First-principles data

GGA-PBE run on Ti5V2Ag21 (P-3m1) finished: unit cell volume = 497.3 Å³, number of atoms in the cell = 28
MACE-MPA-0 (machine-learned potential) run on β-NaFeO2-type zinc germanium nitride finished: unit cell volume = 189.5 Å³, number of atoms in the cell = 16
r²SCAN run on hexagonal Nd5Si3C (P63/mcm) finished: unit cell volume = 453.8 Å³, number of formula units Z = 2, volume per atom = 25.21 Å³
PET-OMAD-S (machine-learned potential) run on trigonal AlIn2Sb3 (P3m1) finished: unit cell volume (6 atoms) = 195.9 Å³
r²SCAN run on orthorhombic Ag2SbAsSe4 (Imma) finished: unit cell volume = 724.8 Å³, number of formula units Z = 4
PBEsol+D3 run on rhombohedral LaF2I (R-3m) finished: unit cell volume (hexagonal axes) = 510.5 Å³, number of atoms in the cell = 24, volume per atom = 21.27 Å³
MS2 run on calcite-type InBO3 (R-3c) finished: unit cell volume (hexagonal axes, 30 atoms) = 314.8 Å³, volume per atom = 10.49 Å³
r²SCAN+D3(BJ)-ATM run on orthorhombic Nb4CN (Cmmm) finished: unit cell volume = 166.4 Å³, number of formula units Z = 2, volume per atom = 13.87 Å³